| Formula | Symmetry | System | Theory | Remark | Result |
|---|---|---|---|---|---|
| Mo₂ZrCN₂ | P3m1 | - | r2SCAN | - | min. optical phonon freq. at Γ (imag. as negative) 93.31 cm-1 |
| Ag₂ZnSiSSe₃ | Cm | - | PBEsol | - | min. optical phonon freq. at Γ (imag. as negative) 39.22 cm-1 |
| BaCaGe₂O₆ | Fm3̄m | - | PBEsol | - | min. optical phonon freq. at Γ (imag. as negative) -164.1 cm-1 |
| BaPd₂Sn₂ | C2/m | uniaxial [100] strain of +1.6% | r2SCAN | - | min. optical phonon freq. at Γ (imag. as negative) 52.08 cm-1 |
| CaZrP2 | R-3m | - | LDA | - | min. optical phonon freq. at Γ (imag. as negative) 163.8 cm-1 |
| KCoO₂ | P4/nmm | - | MACE-MPA-0+D3(BJ) (machine-learned potential) | not the ground state | min. optical phonon freq. at Γ (imag. as negative) 93.26 cm-1 |
| TiTaMo2O6 | R3 | on the lattice of TiVMo2O6 | CHGNet 0.3.0 (machine-learned potential) | doubtful: it relaxed to a cell whose proportions differ from the given one's by over 8% | min. optical phonon freq. at Γ (imag. as negative) -40.51 cm-1 |
| Y₂Ni₂GeSi | P6̄m2 | - | PBEsol | - | min. optical phonon freq. at Γ (imag. as negative) 77.18 cm-1 |
| La₆InAgZn₄ | I4/mmm | uniaxial [001] strain of +2.4% | PBEsol | - | min. optical phonon freq. at Γ (imag. as negative) 27.81 cm-1 |
| LaZrAg2Sb2 | P-3m1 | - | SevenNet-0 (machine-learned potential) | - | min. optical phonon freq. at Γ (imag. as negative) 62.27 cm-1 |
| ZrRuFeSn | F4̄3m | uniaxial [110] strain of +0.8% | r2SCAN | - | min. optical phonon freq. at Γ (imag. as negative) 189.4 cm-1 |
| MgScPtZn | F4̄3m | - | optPBE-vdW | - | min. optical phonon freq. at Γ (imag. as negative) 88.38 cm-1 |
| MgCdZnSe3 | Imm2 | - | PBEsol | - | min. optical phonon freq. at Γ (imag. as negative) 45.78 cm-1 |
| HPbSeCl | C2/m | ε_biax = +3% in the (001) plane, all other strains zero | rVV10 | - | min. optical phonon freq. at Γ (imag. as negative) 27.68 cm-1 |
| ZrAuCuIn | F4̄3m | - | HSE03 | - | min. optical phonon freq. at Γ (imag. as negative) 103.7 cm-1 |
| TiVSi | P4/nmm | +1% uniaxial strain along [100] | HSE06 | - | min. optical phonon freq. at Γ (imag. as negative) 172.1 cm-1 |
| AlB4N5 | I-4 | +3% biaxial strain in the (001) plane | PBEsol | - | min. optical phonon freq. at Γ (imag. as negative) 435.9 cm-1; mean κ_lat (T = 300 K) 126.6 W/m·K; phonon thermal conductivity perpendicular to the c-axis at 300 K 124.4 W/m·K; lattice thermal conductivity κ_L along c at 300 K 131.0 W/m·K; Tr(κ_L)/3 at 300 K with zero isotopic mass variance 136.4 W/m·K |
| MgRu₂Ge₂ | I4/mmm | - | N12 | - | min. optical phonon freq. at Γ (imag. as negative) 132.9 cm-1 |
| Cs₂NaTa₃O₉ | P3̄m1 | - | PBEsol | doubtful: two programs disagree under PBEsol | min. optical phonon freq. at Γ (imag. as negative) -157.9 cm-1 |
| SrIrZn₂ | R3m | under biaxial strain of -3% in the (0001) plane | r2SCAN | - | min. optical phonon freq. at Γ (imag. as negative) 62.10 cm-1 |
| magnesium carbodiimide | P6₃/mmc | sheared by +6.75% between the [11̄00] and [0001] axes | r2SCAN | - | min. optical phonon freq. at Γ (imag. as negative) 52.91 cm-1; mean high-frequency relative permittivity 3.231; long-wavelength index of refraction (isotropic average) 1.797 |
| Hf₂PtS₅Se | P3m1 | +2% strain along the [11̄00] axis, no transverse cell relaxation | HSE06+D3(BJ) | - | min. optical phonon freq. at Γ (imag. as negative) 25.21 cm-1 |
| CsKAg2O4 | C2 | -1% biaxial strain in the (001) plane | PBEsol | - | min. optical phonon freq. at Γ (imag. as negative) 57.92 cm-1; mean high-frequency relative permittivity 3.885; long-wavelength index of refraction (isotropic average) 1.971 |
| Ga₂Se₂Te | I4₁md | under biaxial strain of +4.5% in the (100) plane | r2SCAN | - | min. optical phonon freq. at Γ (imag. as negative) 38.46 cm-1; mean high-frequency relative permittivity 5.941; long-wavelength index of refraction (isotropic average) 2.437 |
| CdSnCl₆ | R3̄ | - | PET-OMat-S (machine-learned potential) | - | min. optical phonon freq. at Γ (imag. as negative) 53.53 cm-1 |
| CaGe | Cmcm | - | HSE06 | - | min. optical phonon freq. at Γ (imag. as negative) 85.28 cm-1 |
| CsLaSe2O8 | P-3m1 | on the lattice of CsLaS2O8 | r2SCAN | - | min. optical phonon freq. at Γ (imag. as negative) -103.3 cm-1; mean high-frequency relative permittivity 2.590; long-wavelength index of refraction (isotropic average) 1.609; signed birefringence (n_ε − n_ω) 0.007 |
| Zr₃Ti₆CN₂ | C2/m | - | HSE06 | - | min. optical phonon freq. at Γ (imag. as negative) 122.5 cm-1 |
| La₃YO | Pm3̄m | at 0.5 GPa | HSE06 | - | min. optical phonon freq. at Γ (imag. as negative) 94.95 cm-1 |
| SrPbCu2O2Te2 | P3m1 | - | r2SCAN+rVV10 | - | min. optical phonon freq. at Γ (imag. as negative) 32.40 cm-1 |
| Fr₂AsCl₅ | I4mm | ε_biax = +1.5% in the (001) plane, all other strains zero | PBEsol | - | min. optical phonon freq. at Γ (imag. as negative) 27.62 cm-1; mean high-frequency relative permittivity 2.928; long-wavelength index of refraction (isotropic average) 1.711 |
| C54 titanium digermanide | - | under biaxial strain of -0.5% in the (001) plane | LDA | - | min. optical phonon freq. at Γ (imag. as negative) 95.37 cm-1 |